formula & symmetry & case & theory & remark & result & experimental value \\
\hline
Y2CoSb & P2_1/m & - & DFT-r2SCAN & - & volume 24 Å³ per atom & - \\
NdCuSn3 & I4mm & - & DFT-r2SCAN & not the ground state & computed band gap 0.0 eV & - \\
CoAgPtNiAl4 & Pmm2 & superlattice, 2/2 stacking & DFT-PBEsol & - & mean distance from Ag to its 14 nearest neighbours 2.860 Å & - \\
Ni3InSi2 & P6/mmm & - & DFT (LDA) & - & formation energy -0.4 eV per atom & - \\
Zr2AlC MAX phase & - & - & DFT-r2SCAN & - & mean interband ε2 from 800 to 2500 nm 21 & - \\
Sc8Se3S4 & C2/m & - & DFT-r2SCAN & - & plasma frequency 2.62 eV; rms Fermi velocity 3.38 ×10⁵ m/s; resistivity times mean free path 26.7 ×10⁻¹⁶ Ω m²; lowest plasma frequency 2.41 eV; highest plasma frequency 2.98 eV; resistivity times mean free path along best axis 20.8 ×10⁻¹⁶ Ω m² & - \\
Mn2Ru2Al & I4/mmm & (110) slab & DFT-r2SCAN & - & surface energy 2.2 J/m² & - \\
ordered InI0.75Cl0.25 & Cmmm & - & r2SCAN+rVV10 & - & energy above hull 82 meV/atom; cohesive energy 2.59 eV/atom; density 4.74 g/cm³; formation energy with spin-orbit coupling -0.547 eV/atom & - \\
Sc2HfPt3Ge3 & Amm2 & - & DFT-r2SCAN & - & states at the Fermi level 0.59 per eV per atom & - \\
Zr2N & I41/amd & +1.5% biaxial strain in the (001) plane & DFT-HSE06 & - & lowest optical phonon at the zone centre (negative if imaginary) 164.6 cm⁻¹ & - \\
K7BaLu2B15O30 & R32 & - & DFT-r2SCAN & - & energy above hull 4 meV/atom; cohesive energy 6.27 eV/atom; density 3.07 g/cm³ & - \\
AgPbFeF6 & P42nm & - & r2SCAN+U & - & computed least direct gap 2.25 eV; computed band gap with spin-orbit coupling 2.17 eV & - \\
orthorhombic SiP2 & Pbam & electrons & r2SCAN + SOC & - & Seebeck coefficient at 900 K (doping 1e+18 per cm³) -708 μV/K; Seebeck coefficient at 900 K (doping 1e+19 per cm³) -511 μV/K; Seebeck coefficient at 900 K (doping 1e+20 per cm³) -315 μV/K; Seebeck coefficient at 900 K (doping 1e+21 per cm³) -136 μV/K & - \\
PuCm6O12 & R-3 & - & DFT-HSE06 & - & computed gap of one spin 5.18 eV & - \\
V2Ni3Si & R-3m & - & DFT-r2SCAN & - & nearest neighbours (Ni–Si) 2.29 Å; nearest neighbours (V–Ni) 2.70 Å & - \\
Ca12Be17O29 & F-43m & - & DFT-r2SCAN & - & gap slope with pressure -1.0 meV/GPa; computed gap slope with log volume 0.12 eV; computed least direct gap slope with log volume 0.12 eV; hydrostatic bulk modulus 113 GPa & - \\
Cs4Zn2PbGe & Amm2 & - & r2SCAN shifted to the HSE06 gap + SOC & - & refractive index at 589 nm (along a) 3.68; refractive index at 589 nm (along b) 2.85; refractive index at 589 nm (along c) 3.80 & - \\
Tl2CeP2S7 & P21/c & - & BLYP & it relaxed far from the starting structure & formation energy -0.8 eV per atom & - \\
Pd7AlGe2 & I4/mmm & - & DFT-r2SCAN & - & volume 16 Å³ per atom & - \\
YMgPt4Al2 & R-3m & - & DFT-r2SCAN & - & colour CIELAB (L*) 86; colour CIELAB (a*) -3; colour CIELAB (b*) 9; colour CIELAB (C*) 9 & - \\
RaV4O8 & C2/m & - & r2SCAN+U & - & shear modulus 33 GPa; Young's modulus 86 GPa & - \\
cubic YB12 (100) on B1 KF (100) & - & - & r2SCAN+rVV10 & this method failed a lab check: work of separation & work of separation 0.75 J/m² & - \\
YAg(CO3)2 & C2/c & (11-1) slab, terminated by YCO2 over O, from the bulk band edges & DFT-HSE06 & - & surface ionization energy 7.2 eV & - \\
LaNiTeO6 & C2 & - & r2SCAN+U and HSE06 & signs depend on the cell's orientation & piezoelectric stress coefficient (e34) -0.02 C/m²; piezoelectric stress coefficient (e36) 0.15 C/m² & - \\
CsNpNbO6 & Imma & - & r2SCAN+U & - & energy above hull 0.0 meV/atom; density 5.98 g/cm³ & - \\
PtZnSn & F-43m & - & DFT-r2SCAN & - & bulk modulus 122 GPa & - \\
ZrAgGa2 & P4/mmm & at 6 GPa & DFT-r2SCAN & without LO-TO splitting & highest zone-center phonon frequency 242 cm⁻¹ & - \\
SrPdGaSn & R3m & - & DFT-r2SCAN & - & permittivity at 633 nm (ε1) -5.4; permittivity at 633 nm (ε2) 11 & - \\
LuCo3B2 & P6/mmm & - & vdW-DF-cx & - & longitudinal speed of sound 6.44 km/s; transverse speed of sound 3.72 km/s; Debye temperature 563 K & Debye temperature 476 K (calorimetric, specific heat) \\
Ti3Ir on top of SiGe (110) & - & - & r2SCAN with HSE06 band edges & this method failed its lab check & electron barrier 0.59 eV; hole barrier 0.45 eV & - \\
RbSmP4O12 & C2/c & for T = 600 K & DFT-r2SCAN & - & lattice thermal conductivity (a) 1.1 W/(m K); lattice thermal conductivity (b) 1.0 W/(m K); lattice thermal conductivity (c) 0.91 W/(m K) & - \\
ZrCo6Ge6 & Immm & - & DFT-r2SCAN & - & unscreened plasma energy of free electrons 3.00 eV; least unscreened plasma energy over polarisations 1.72 eV; lowest plasmon 19.66 eV; sunlight absorbed by an opaque piece 47 %; daylight through a 10 nm film 28 %; width of hyperbolic range 0.11 eV & - \\